Computed values

compound  symmetry  case  functional  remark  result  measured
zinc-blende GeSi  F-43m  -  HSE06+D3  -  calculated Eg (direct) 2.86 eV; calculated E_gap with SO coupling 0.99 eV; mass density 4.03 g/cm^3; energy relative to the most stable decomposition products 16 meV atom⁻¹  Si0.5Ge0.5 (alloy, amorphous): optical gap 1.43 eV (film, hydrogenated a-Si,Ge:H, about 50 at.% Ge, magnetron sputtered, Tauc plot)
Sr2RhF7  P21/c  at a temperature of 300 K  r²SCAN  -  a-axis phonon thermal conductivity κph 1.2 W m-1 K-1; lattice thermal conductivity κl in the b direction 1.2 W m-1 K-1; lattice thermal conductivity along the c axis 1.2 W m-1 K-1  -
Bi2OS2  P4/nmm  S on the O site  r2SCAN+rVV10 with HSE06 band edges  further charges may be stable  transition level ε(4+/0) measured from the VBM 0.61 eV; transition level ε(4+/0) measured down from the CBM 0.67 eV  -
amorphous Si39Sb19Se31Te11  -  -  r2SCAN+rVV10  a learned potential made the glass  average Born dynamical charge of antimony 0.82 e; average Born dynamical charge of selenium -1.63 e; average Born dynamical charge of silicon 1.25 e; average Born dynamical charge of tellurium -1.25 e  -
La2Pd4Ga3Bi  P-4m2  -  r²SCAN  -  intraband plasma frequency 3.79 eV; rms electron group velocity at EF 4.52 ×10⁵ m/s; ρ0λ product 16.7 ×10⁻¹⁶ Ω m²; lowest Drude plasma frequency 2.08 eV; largest principal plasma frequency 4.40 eV; electrical resistivity times electron mean free path (ρ·λ) for transport along the best axis 12.5 ×10⁻¹⁶ Ω m²  -
Zr2CoNi9  P4/mmm  -  r²SCAN  -  Zr 4d projected DOS at the Fermi level (states/eV per Zr atom) 0.19; Co 3d projected DOS at the Fermi level (states/eV per Co atom) 2.09; Ni 3d projected DOS at the Fermi level (states/eV per Ni atom) 0.65  -
Hf2FePtSb2  I-42d  -  MACE-MPA-0 (machine-learned potential)  -  c44 43.22 GPa; isotropic Poisson ratio (VRH) 0.358; polycrystalline longitudinal elastic wave velocity vl 4.095 km/s; aggregate shear-wave velocity VS 1.928 km/s; elastic-constant Debye temperature TD 237.7 K  -
Sc3NiIr2  Cmmm  -  r²SCAN  -  unscreened free-carrier plasma energy ħω_p 4.87 eV; minimum principal-axis bare plasma energy ħω_p,min 3.55 eV; lowest bulk plasmon energy 12.88 eV; localised surface plasmon Q factor (−ε1/ε2) for 633 nm light 0.45; solar absorptance of an opaque sample 41 %; visible transmittance T_vis at a film thickness of 10 nm 44 %  -